Simulation summary

[DFT (r2SCAN)] Tl6PoO12 (R-3): energy above hull = 13 meV/atom, cohesive energy = 3.34 eV/atom, states at Fermi level = 0.03 per eV per atom, unenhanced Sommerfeld coefficient = 1.3 mJ/(mol K²), density = 10.16 g/cm³, formation energy with spin-orbit coupling = -0.708 eV/atom
[DFT (r2SCAN)] Ag2CuPd6 (#12): energy above hull = 16 meV/atom, cohesive energy = 3.85 eV/atom, states at Fermi level = 0.96 per eV per atom, unenhanced Sommerfeld coefficient = 20.43 mJ/(mol K²), density = 11.24 g/cm³
[DFT (r2SCAN)] Ga2Sr3Zn9 (#71): energy above hull = 94 meV/atom, cohesive energy = 1.98 eV/atom, states at Fermi level = 0.40 per eV per atom, unenhanced Sommerfeld coefficient = 13.3 mJ/(mol K²), density = 5.86 g/cm³
[DFT (r2SCAN)] La3Pt2CuIn3 (P-62m): energy above hull = 0.0 meV/atom, cohesive energy = 4.73 eV/atom, states at Fermi level = 0.52 per eV per atom, unenhanced Sommerfeld coefficient = 10.98 mJ/(mol K²), density = 9.41 g/cm³, formation energy with spin-orbit coupling = -0.910 eV/atom
[DFT (r2SCAN)] Ir4Ti3Zr (#123): energy above hull = 42 meV/atom, cohesive energy = 6.97 eV/atom, states at Fermi level = 0.50 per eV per atom, unenhanced Sommerfeld coefficient = 9.52 mJ/(mol K²), density = 13.33 g/cm³, formation energy with spin-orbit coupling = -0.927 eV/atom
[r2SCAN+rVV10] AsP (#160): energy above hull = 71 meV/atom, cohesive energy = 3.23 eV/atom, states at Fermi level = 0.07 per eV per atom, unenhanced Sommerfeld coefficient = 0.34 mJ/(mol K²), density = 4.61 g/cm³
[DFT (r2SCAN)] Ag3AuGa4Sr2 (#115): energy above hull = 54 meV/atom, cohesive energy = 3.08 eV/atom, states at Fermi level = 0.43 per eV per atom, unenhanced Sommerfeld coefficient = 10.2 mJ/(mol K²), density = 7.45 g/cm³, formation energy with spin-orbit coupling = -0.392 eV/atom
[DFT (r2SCAN)] In5MgSc6 (#71): energy above hull = 28 meV/atom, cohesive energy = 3.63 eV/atom, states at Fermi level = 0.58 per eV per atom, unenhanced Sommerfeld coefficient = 16.6 mJ/(mol K²), density = 5.39 g/cm³
[r2SCAN+rVV10] Bi3La4Sb (#13): energy above hull = 1 meV/atom, cohesive energy = 4.78 eV/atom, states at Fermi level = 0.07 per eV per atom, unenhanced Sommerfeld coefficient = 1.36 mJ/(mol K²), density = 7.53 g/cm³, formation energy with spin-orbit coupling = -1.355 eV/atom
[DFT (r2SCAN)] ScB2C2 (Pbam): energy above hull = 4 meV/atom, cohesive energy = 6.87 eV/atom, states at Fermi level = 0.18 per eV per atom, unenhanced Sommerfeld coefficient = 2.15 mJ/(mol K²), density = 3.26 g/cm³ [lab value: density = 3.35 g/cm³ (from unit cell)]
[DFT (r2SCAN)] Al3AuGe2Sr3 (#189): energy above hull = 62 meV/atom, cohesive energy = 3.60 eV/atom, states at Fermi level = 0.17 per eV per atom, unenhanced Sommerfeld coefficient = 3.69 mJ/(mol K²), density = 5.41 g/cm³, formation energy with spin-orbit coupling = -0.570 eV/atom
[r2SCAN+rVV10] Cu2MgAlTe4 (I-42m): energy above hull = 46 meV/atom, cohesive energy = 3.41 eV/atom, states at Fermi level = 0.62 per eV per atom, unenhanced Sommerfeld coefficient = 11.76 mJ/(mol K²), density = 5.11 g/cm³, formation energy with spin-orbit coupling = -0.427 eV/atom
[r2SCAN+rVV10] As4Au2Ba3 (#12): energy above hull = 47 meV/atom, cohesive energy = 3.95 eV/atom, states at Fermi level = 0.09 per eV per atom, unenhanced Sommerfeld coefficient = 1.89 mJ/(mol K²), density = 7.35 g/cm³, formation energy with spin-orbit coupling = -1.007 eV/atom
[DFT (r2SCAN)] AlAu3Sc (#12): energy above hull = 33 meV/atom, cohesive energy = 4.23 eV/atom, states at Fermi level = 0.23 per eV per atom, unenhanced Sommerfeld coefficient = 2.70 mJ/(mol K²), density = 12.61 g/cm³, formation energy with spin-orbit coupling = -0.677 eV/atom
[DFT (r2SCAN)] praseodymium diphosphide (PrP2) (#14): energy above hull = 17 meV/atom, states at Fermi level = 0.04 per eV per atom, unenhanced Sommerfeld coefficient = 0.24 mJ/(mol K²), density = 5.05 g/cm³
[DFT (r2SCAN)] LaRhP (P213): energy above hull = 8 meV/atom, cohesive energy = 5.64 eV/atom, states at Fermi level = 0.41 per eV per atom, unenhanced Sommerfeld coefficient = 2.94 mJ/(mol K²), density = 7.24 g/cm³